DFT results

When p-type transport in Rb2KYF6 [P2_1/c] is calculated with r²SCAN + SOC (remark: The holes are so heavy that they may hop rather than move in bands, which the calculation assumes), the highest power factor over relaxation time (300 K) is 2.9 ×10¹⁰ W/(m K² s), the highest power factor over relaxation time (600 K) is 3.3 ×10¹⁰ W/(m K² s) and the highest power factor over relaxation time (900 K) is 3.4 ×10¹⁰ W/(m K² s).
When mobile electrons in FeSi-type OsSi [P2_13] is calculated with HSE06 + SOC, the highest power factor over relaxation time (300 K) is 25 ×10¹⁰ W/(m K² s), the highest power factor over relaxation time (600 K) is 50 ×10¹⁰ W/(m K² s) and the highest power factor over relaxation time (900 K) is 66 ×10¹⁰ W/(m K² s).
When holes in CdSiAsP [I212121] is calculated with HSE06 + SOC, the highest power factor over relaxation time (with a coefficient of at least 100 microvolt per K, 300 K) is 14 ×10¹⁰ W/(m K² s).
We ran HSE06 hybrid DFT on electrons in NaDySe2 [R-3m] and found that its highest power factor over relaxation time (300 K) is 12 ×10¹⁰ W/(m K² s), its highest power factor over relaxation time (600 K) is 33 ×10¹⁰ W/(m K² s) and its highest power factor over relaxation time (900 K) is 61 ×10¹⁰ W/(m K² s).
When p-type transport in BeZnSn2As4 [I-4] is calculated with r²SCAN + SOC (remark: The undoped crystal's own electrons and holes change the coefficient by 10 μV/K or more up to 10¹⁸ per cm³ at 900 K, and the second set's often at heavier doping and lower temperature too. Those values hang on the gap, and on giving electrons and holes the same relaxation time. r2SCAN usually makes a gap too narrow. HSE06 gives these bands a gap of 1.09 eV), the highest power factor over relaxation time (with a coefficient of at least 100 microvolt per K, 300 K) is 6.2 ×10¹⁰ W/(m K² s) and the highest power factor over relaxation time (with a coefficient of at least 100 microvolt per K, 600 K) is 27 ×10¹⁰ W/(m K² s).
We ran HSE06 + SOC on mobile electrons in Sn2Sb2Te4S [P-3m1] and found that its highest power factor over relaxation time (with a coefficient of at least 100 microvolt per K, 300 K) is 1.9 ×10¹⁰ W/(m K² s).
We ran r²SCAN + SOC on mobile electrons in Ag2CdSnTe2Se2 [Fmm2] (remark: The undoped crystal's own electrons and holes change the coefficient by 10 μV/K or more up to 10¹⁸ per cm³ at 300 K, up to 10¹⁹ at 600 K and up to 10¹⁹ at 900 K, and the second set's often at heavier doping and lower temperature too. Those values hang on the gap, and on giving electrons and holes the same relaxation time. r2SCAN usually makes a gap too narrow. HSE06 gives these bands a gap of 0.35 eV) and found that its highest power factor over relaxation time (with a coefficient of at least 100 microvolt per K, 600 K) is 6.1 ×10¹⁰ W/(m K² s) and its highest power factor over relaxation time (with a coefficient of at least 100 microvolt per K, 900 K) is 16 ×10¹⁰ W/(m K² s).
We ran r²SCAN + SOC on holes in Cu2Ga2Se3S [C2] (remark: The undoped crystal's own electrons and holes change the coefficient by 10 μV/K or more up to 10¹⁸ per cm³ at 900 K, and the second set's often at heavier doping and lower temperature too. Those values hang on the gap, and on giving electrons and holes the same relaxation time. r2SCAN usually makes a gap too narrow. HSE06 gives these bands a gap of 1.51 eV) and found that its highest power factor over relaxation time (300 K) is 13 ×10¹⁰ W/(m K² s), its highest power factor over relaxation time (600 K) is 40 ×10¹⁰ W/(m K² s) and its highest power factor over relaxation time (900 K) is 63 ×10¹⁰ W/(m K² s).
When mobile electrons in K2NaGaAs2 [Ibam] is calculated with HSE06 + SOC, the highest power factor over relaxation time (with a coefficient of at least 100 microvolt per K, 300 K) is 1.6 ×10¹⁰ W/(m K² s).
We ran HSE06 + SOC on mobile electrons in CaMg2Ga2N4 [Cm] and found that its highest power factor over relaxation time (300 K) is 2.0 ×10¹⁰ W/(m K² s), its highest power factor over relaxation time (600 K) is 5.4 ×10¹⁰ W/(m K² s) and its highest power factor over relaxation time (900 K) is 9.6 ×10¹⁰ W/(m K² s).
We ran r²SCAN + SOC on mobile electrons in ordered Hf0.875Zr0.125O2 [P1] and found that its highest power factor over relaxation time (300 K) is 9.4 ×10¹⁰ W/(m K² s), its highest power factor over relaxation time (600 K) is 14 ×10¹⁰ W/(m K² s) and its highest power factor over relaxation time (900 K) is 15 ×10¹⁰ W/(m K² s).
When p-type transport in Ag2CdSnSe3S [Cm] is calculated with HSE06 + SOC, the highest power factor over relaxation time (300 K) is 13 ×10¹⁰ W/(m K² s), the highest power factor over relaxation time (600 K) is 37 ×10¹⁰ W/(m K² s) and the highest power factor over relaxation time (900 K) is 61 ×10¹⁰ W/(m K² s).
We ran HSE06 + SOC on electrons in YAuGe [P63mc] and found that its highest power factor over relaxation time (300 K) is 17 ×10¹⁰ W/(m K² s), its highest power factor over relaxation time (600 K) is 34 ×10¹⁰ W/(m K² s) and its highest power factor over relaxation time (900 K) is 35 ×10¹⁰ W/(m K² s).
We ran HSE06 + SOC on electrons in Cs2KYF6 [Fm-3m] and found that its highest power factor over relaxation time (300 K) is 2.9 ×10¹⁰ W/(m K² s), its highest power factor over relaxation time (600 K) is 8.0 ×10¹⁰ W/(m K² s) and its highest power factor over relaxation time (900 K) is 14 ×10¹⁰ W/(m K² s).
We ran r²SCAN + SOC on holes in ReNCl4 [I4] (remark: The undoped crystal's own electrons and holes change the coefficient by 10 μV/K or more up to 10¹⁹ per cm³ at 900 K, and the second set's often at heavier doping and lower temperature too. Those values hang on the gap, and on giving electrons and holes the same relaxation time. r2SCAN usually makes a gap too narrow. HSE06 gives these bands a gap of 1.87 eV) and found that its highest power factor over relaxation time (300 K) is 29 ×10¹⁰ W/(m K² s), its highest power factor over relaxation time (600 K) is 44 ×10¹⁰ W/(m K² s) and its highest power factor over relaxation time (900 K) is 44 ×10¹⁰ W/(m K² s).
When mobile electrons in Sr3Ca3As4P2 [P-62m] is calculated with r²SCAN + SOC (remark: The undoped crystal's own electrons and holes change the coefficient by 10 μV/K or more up to 10¹⁸ per cm³ at 600 K and up to 10¹⁹ at 900 K, and the second set's often at heavier doping and lower temperature too. Those values hang on the gap, and on giving electrons and holes the same relaxation time. r2SCAN usually makes a gap too narrow. HSE06 gives these bands a gap of 0.65 eV), the highest power factor over relaxation time (with a coefficient of at least 100 microvolt per K, 300 K) is 9.7 ×10¹⁰ W/(m K² s) and the highest power factor over relaxation time (with a coefficient of at least 100 microvolt per K, 600 K) is 46 ×10¹⁰ W/(m K² s).
When p-type transport in MgSiAsP [I2_12_12_1] is calculated with r²SCAN + SOC, the highest power factor over relaxation time (300 K) is 22 ×10¹⁰ W/(m K² s), the highest power factor over relaxation time (600 K) is 46 ×10¹⁰ W/(m K² s) and the highest power factor over relaxation time (900 K) is 58 ×10¹⁰ W/(m K² s).
When p-type transport in Ba3SrCa2Te6 [C2/m] is calculated with r²SCAN + SOC, the highest power factor over relaxation time (300 K) is 5.5 ×10¹⁰ W/(m K² s), the highest power factor over relaxation time (600 K) is 15 ×10¹⁰ W/(m K² s) and the highest power factor over relaxation time (900 K) is 25 ×10¹⁰ W/(m K² s).
We ran r²SCAN + SOC on p-type transport in Rb2PtC2 [P-3m1] (remark: The undoped crystal's own electrons and holes change the coefficient by 10 μV/K or more up to 10¹⁹ per cm³ at 900 K, and the second set's often at heavier doping and lower temperature too. Those values hang on the gap, and on giving electrons and holes the same relaxation time. r2SCAN usually makes a gap too narrow. HSE06 gives these bands a gap of 1.49 eV) and found that its highest power factor over relaxation time (300 K) is 67 ×10¹⁰ W/(m K² s), its highest power factor over relaxation time (600 K) is 90 ×10¹⁰ W/(m K² s) and its highest power factor over relaxation time (900 K) is 110 ×10¹⁰ W/(m K² s).
We ran r²SCAN + SOC on holes in CaZnSi3O8 [P-1] (remark: The holes are so heavy that they may hop rather than move in bands, which the calculation assumes) and found that its highest power factor over relaxation time (300 K) is 7.2 ×10¹⁰ W/(m K² s), its highest power factor over relaxation time (600 K) is 7.8 ×10¹⁰ W/(m K² s) and its highest power factor over relaxation time (900 K) is 7.0 ×10¹⁰ W/(m K² s).
When mobile electrons in SrTaSbO6 [P-31c] is calculated with r²SCAN + SOC, the highest power factor over relaxation time (300 K) is 11 ×10¹⁰ W/(m K² s), the highest power factor over relaxation time (600 K) is 20 ×10¹⁰ W/(m K² s) and the highest power factor over relaxation time (900 K) is 27 ×10¹⁰ W/(m K² s).
When mobile electrons in monoclinic RbH2PO4 [P2_1/m] is calculated with HSE06 + SOC, the highest power factor over relaxation time (300 K) is 2.9 ×10¹⁰ W/(m K² s), the highest power factor over relaxation time (600 K) is 8.2 ×10¹⁰ W/(m K² s) and the highest power factor over relaxation time (900 K) is 15 ×10¹⁰ W/(m K² s).
We ran HSE06 + SOC on holes in Ca2ZnBi2 [Cmc21] and found that its highest power factor over relaxation time (300 K) is 1.7 ×10¹⁰ W/(m K² s), its highest power factor over relaxation time (600 K) is 6.0 ×10¹⁰ W/(m K² s) and its highest power factor over relaxation time (900 K) is 12 ×10¹⁰ W/(m K² s).
When mobile electrons in BaLaCuTeS2 [Cmcm] is calculated with HSE06 + SOC, the highest power factor over relaxation time (300 K) is 4.0 ×10¹⁰ W/(m K² s), the highest power factor over relaxation time (600 K) is 11 ×10¹⁰ W/(m K² s) and the highest power factor over relaxation time (900 K) is 19 ×10¹⁰ W/(m K² s).